First-principles data

the study of doping limits (r2SCAN+rVV10, against HSE06's band edges) run on In4SnSe8 (space group R3m) finished: n-type doping limit below the conduction-band bottom = -0.77 eV, p-type doping limit above the valence-band top = 0.68 eV